Formula; Space group; Theory; Remark; Result
MgNOSc; P4/mmm; HISS; -; "unit cell volume (Z = 1) 41.75 Å³; volume per atom 10.44 Å³"
ZnSe; P42/mnm; PET-MAD-S 1.6 (machine-learned potential); -; "volume of the unit cell 191.2 Å³; number of atoms in the cell 8; volume per atom 23.90 Å³"
CoIr7Rh8Ti8; P2; DFT-r2SCAN; -; unit cell volume (24 atoms) 342.4 Å³
MgCd3S4; P-43m; MS2; -; "unit cell volume 196.7 Å³; number of formula units Z 1"
Na2Sc6S9; P-31m; DFT-r2SCAN; -; "unit cell volume 347.3 Å³; number of atoms in the cell 17"
S2Se3Sn5; R-3m; PET-OMat-S (machine-learned potential); -; "cell volume (hexagonal axes) 798.7 Å³; number of formula units Z 3"
Hf3O8Zr; Pm; DFT-PBEsol; -; "unit-cell volume 116.8 Å³; number of formula units Z 1"
SnCd4S2Te3; I4mm; PET-OMAD-S (machine-learned potential); -; conventional cell volume (Z = 2) 501.6 Å³
Nb2Ti; P-3m1; MACE-MPA-0 (machine-learned potential); -; "cell volume 53.84 Å³; number of atoms in the cell 3"
Li3V3O8; C2; DFT-r2SCAN; -; cell volume (Z = 2) 280.3 Å³
BrIrSe; C2/m; r2SCAN+rVV10; -; conventional cell volume (12 atoms) 272.2 Å³
MgO4Zn3; I-42m; PET-OMat-S (machine-learned potential); -; "unit-cell volume 197.6 Å³; number of formula units Z 2"
In2S5Zn2; R3m; PET-OMAD-S+D3(BJ) (machine-learned potential); -; "unit-cell volume (hexagonal axes) 564.9 Å³; number of formula units Z 3; volume per atom 20.92 Å³"
Si (elemental silicon); Ia-3; SevenNet-l3i5 (machine-learned potential); -; "conventional cell volume 295.2 Å³; number of atoms in the cell 16; volume per atom 18.45 Å³"
BiMgO6PdRb; P312; r2SCAN+rVV10; -; "unit cell volume 171.2 Å³; number of atoms in the cell 10"
Al3As2InP2; Pmm2; SCAN+rVV10; -; "conventional cell volume 181.2 Å³; number of atoms in the cell 8"
C6H22F4N2Sn; P-1; rVV10; -; "volume of the unit cell 294.0 Å³; number of formula units Z 1; volume per atom 8.399 Å³"
Cs2AgInCl6 (caesium silver indium chloride); P4/mmm; DFT-PBEsol; -; volume of the unit cell (10 atoms) 285.0 Å³
Pt2W; Cmcm; DFT (LDA); -; cell volume (Z = 4) 177.6 Å³
Mn4Pt; I4/m; DFT-PBEsol; "not the ground state; doubtful"; unit cell volume (10 atoms) 113.2 Å³
BaPd2Zn2; Fmmm; DFT-PBEsol; -; "unit cell volume 409.3 Å³; number of formula units Z 4"
NdGa6; P4/nbm; r2SCAN+rVV10; -; "volume of the unit cell (14 atoms) 270.8 Å³; volume per atom 19.34 Å³"
BeRbSb; P-6m2; AM05; -; "volume of the conventional unit cell 88.30 Å³; number of atoms in the cell 3"
GaAs (gallium(III) arsenide); P63/mmc; DFT-PBEsol; -; "unit cell volume 75.34 Å³; number of formula units Z 2"